Computed values

According to r²SCAN, Ti6CP2 (P-62m) has an EFG V_zz (C) of -1.38 ×10²¹ V/m², an electric field gradient asymmetry η at the carbon nucleus of 0.00, an EFG V_zz (P) of 0.16 ×10²¹ V/m² and an electric field gradient asymmetry η at the phosphorus nucleus of 0.00.
According to r²SCAN, Ti2AlSi2 (P4/mbm) has a CIE 1976 lightness of 78, a CIELAB red-green coordinate a* of -1, a CIE b* of 2 and a C* value in CIELAB color space of 3.
At the r²SCAN level, BaIr4Si4 (I4/m) shows an absorption cross section per unit volume of a small sphere in water from 400 to 700 nm of 16 μm²/μm³ and an absorption cross section per unit volume of a small sphere in water from 700 to 1350 nm of 4.4 μm²/μm³.
According to r²SCAN, LaYNiCu (Amm2) has a bulk modulus K of 60 GPa.
According to r²SCAN, TlHgGaF6 (P312) has a formation energy per atom of -2.26 eV per atom.
According to r²SCAN, RbAuF6 (R-3) has an EFG V_zz (Rb) of 0.99 ×10²¹ V/m², an electric field gradient asymmetry η at the rubidium nucleus of 0.00, an abs(C_Q) for Rb of 3.21 MHz, a position of the highest-frequency peak in the rubidium NQR spectrum of 1.60 MHz, an EFG V_zz (F) of 29.0 ×10²¹ V/m² and an electric field gradient asymmetry η at the fluorine nucleus of 0.05.
According to r²SCAN shifted to the HSE06 gap, K2Er4Cu4S9 (C2/m) (remark: 4f levels left out) has a theoretical onset–gap separation (E_onset − E_gap) of 1.09 eV, an absorption threshold for vertical transitions at α = 10 μm⁻¹ of 3.42 eV, an absorption coefficient at 589 nm from direct transitions of 0.00 per μm and an ideal PCE at 0.5 μm absorber thickness (direct transitions only) of 8.0 %.
According to r²SCAN with spin–orbit coupling, LiAlVF6 (P-31c) has a local orbital moment on V for spin quantisation along the c axis of -0.027 μB and an orbital moment μ_L of V with magnetisation parallel to [1 −1 0] of -0.025 μB.